DFT (r2SCAN) gives K$_{2}$Cr$_{2}$TiS$_{6}$ (C2/m) an electron mass (along a) of 2.1 m_e, an electron mass (along b) of 3.3 m_e and an electron mass (normal to the ab plane) of 21 m_e.

r2SCAN+rVV10 gives (XeF$_{2}$)(IF$_{5}$) (I4/m) an electron mass (in the ab plane) of 2.7 m_e.

r2SCAN+U predicts that CuMnVO$_{4}$ (Cmcm) has an electron mass (along c) of 4.8 m_e, an electron mass (along a) of 11 m_e and an electron mass (along b) of 23 m_e.

DFT (r2SCAN) predicts that K2PbF6 (P-3m1) has an electron mass (in the ab plane) of 0.89 m_e and an electron mass (along c) of 1.3 m_e.